Formula & Space group & experiment & Method & Result \\
\hline
CuHg2BS4 & I-4 & - & PBEsol & lowest optical phonon at the zone centre (negative if imaginary) 34.51 cm⁻¹; mean linear thermal expansion coefficient at 300 K 7.566 10⁻⁶/K; mean Grüneisen parameter at 300 K 0.995; heat capacity at constant pressure at 300 K 174.16 J/(mol K); entropy at 298.15 K 257.20 J/(mol K) \\
SnGa$_{5}$In & P4/mmm & - & r²SCAN & energy above hull 169 meV/atom; cohesive energy 2.67 eV/atom; states at Fermi level 0.40 per eV per atom; unenhanced Sommerfeld coefficient 6.65 mJ/(mol K²); density 6.46 g/cm³; formation energy with spin-orbit coupling 0.170 eV/atom \\
Sr$_{3}$Te$_{2}$Se & P$\bar{3}$m1 & - & r2SCAN+rVV10 & isochoric heat capacity (50 K) 75.6 J/(mol K); isochoric heat capacity (100 K) 123.0 J/(mol K); isochoric heat capacity (200 K) 142.2 J/(mol K); isochoric heat capacity (298 K) 146.4 J/(mol K); isochoric heat capacity (600 K) 148.8 J/(mol K); isochoric heat capacity (1000 K) 149.4 J/(mol K) \\
V4W3Fe & P4/mmm & - & r²SCAN & energy above hull 24 meV/atom; cohesive energy 5.98 eV/atom; states at Fermi level 0.50 per eV per atom; unenhanced Sommerfeld coefficient 9.52 mJ/(mol K²); density 12.01 g/cm³; formation energy with spin-orbit coupling -0.061 eV/atom \\
Cu2GeTe4 & I-42m & - & r2SCAN+rVV10 & energy above hull 51 meV/atom; cohesive energy 3.24 eV/atom; states at Fermi level 0.56 per eV per atom; unenhanced Sommerfeld coefficient 9.31 mJ/(mol K²); density 6.17 g/cm³; formation energy with spin-orbit coupling -0.047 eV/atom \\
Pd$_{8}$V$_{2}$Ta & C2/m & - & r²SCAN & energy above hull 37 meV/atom; cohesive energy 4.89 eV/atom; states at Fermi level 0.74 per eV per atom; unenhanced Sommerfeld coefficient 19.2 mJ/(mol K²); density 11.51 g/cm³; formation energy with spin-orbit coupling -0.330 eV/atom \\
MoTaNb$_{2}$ & Pmmm & - & PBEsol & lowest optical phonon at the zone centre (negative if imaginary) 145.1 cm⁻¹; mean linear thermal expansion coefficient at 300 K 6.423 10⁻⁶/K; mean Grüneisen parameter at 300 K 1.710; heat capacity at constant pressure at 300 K 98.32 J/(mol K); entropy at 298.15 K 133.88 J/(mol K) \\
Co$_{4}$LaCaB$_{4}$ & P4/mmm & - & r²SCAN & energy above hull 3 meV/atom; cohesive energy 5.36 eV/atom; states at Fermi level 0.35 per eV per atom; unenhanced Sommerfeld coefficient 8.2 mJ/(mol K²); density 5.95 g/cm³ \\
SrAl2(PO4)2F2 & P212121 & - & r²SCAN & vibrational entropy (50 K) 12 J/(mol K); vibrational entropy (100 K) 46 J/(mol K); vibrational entropy (200 K) 136 J/(mol K); vibrational entropy (298 K) 220 J/(mol K); vibrational entropy (600 K) 422 J/(mol K); vibrational entropy (1000 K) 596 J/(mol K) \\
In$_{2}$Pd$_{3}$ & P6$_{3}$/mmc & - & r²SCAN & energy above hull 27 meV/atom; cohesive energy 3.98 eV/atom; states at Fermi level 0.26 per eV per atom; unenhanced Sommerfeld coefficient 3.05 mJ/(mol K²); density 9.78 g/cm³ \\
U$_{2}$TlSe$_{6}$ & Immm & - & r2SCAN+rVV10 & energy above hull 0.0 meV/atom; cohesive energy 4.55 eV/atom; states at Fermi level 0.14 per eV per atom; unenhanced Sommerfeld coefficient 2.88 mJ/(mol K²); density 7.87 g/cm³; formation energy with spin-orbit coupling -1.140 eV/atom \\
Ru$_{2}$Sc$_{3}$Mg & P4/mmm & - & PBEsol+DMFT & electronic heat capacity coefficient γ 9.456 mJ/(mol K²) \\
FeHfB$_{2}$ & Pnma & - & r²SCAN & energy above hull 159 meV/atom; cohesive energy 6.50 eV/atom; states at Fermi level 0.30 per eV per atom; unenhanced Sommerfeld coefficient 2.80 mJ/(mol K²); density 10.22 g/cm³; formation energy with spin-orbit coupling -0.644 eV/atom \\
Sn$_{2}$PdGd & P4/nmm & - & PBEsol+DMFT & electronic heat capacity coefficient γ 4.620 mJ/(mol K²) \\
indium titanate (In2TiO5) & Pnma & density = 6.25 g/cm³ (measured density) & r²SCAN & volume at 300 K 12.02 Å³/atom; density at 300 K 6.17 g/cm³; static bulk modulus 180 GPa; bulk modulus at 0 K 176 GPa; bulk modulus at 300 K 174 GPa; heat capacity at constant pressure at 300 K 156.8 J/(mol K) \\
PaCoON & P4/mmm & - & r²SCAN & energy above hull 692 meV/atom; cohesive energy 6.26 eV/atom; states at Fermi level 0.55 per eV per atom; unenhanced Sommerfeld coefficient 5.20 mJ/(mol K²); density 10.4 g/cm³; formation energy with spin-orbit coupling -1.589 eV/atom \\